tetragonal scheelite bismuth vanadate by r2SCAN+U → conventional cell volume (Z = 4) 305.0 Å³
GeSi5W3 (Cm) by PET-OMAD-S (machine-learned potential) → conventional cell volume (Z = 2) 245.4 Å³
Mg-In compound Mg4In3 (Immm) by r2SCAN → conventional cell volume 317.1 Å³, number of atoms in the cell 14
ordered Ga0.5Al0.5As0.5Sb0.5 (R3m) by PET-MAD-S 1.6 (machine-learned potential) → conventional cell volume (hexagonal axes) 310.1 Å³, number of atoms in the cell 12
FeP2 (iron diphosphide) (I4/mcm) by HISS → conventional cell volume (12 atoms) 132.8 Å³, volume per atom 11.07 Å³
barium lanthanum oxide (BaLa2O4) (P63/mmc) by r2SCAN → conventional cell volume 249.1 Å³, number of atoms in the cell 14
Au3Br2IRb6 (C2/m) by r2SCAN+rVV10 → conventional cell volume 999.6 Å³, number of formula units Z 2
BK3P2 (C2/c) by vdW-DF → conventional cell volume 722.5 Å³, number of atoms in the cell 24, volume per atom 30.11 Å³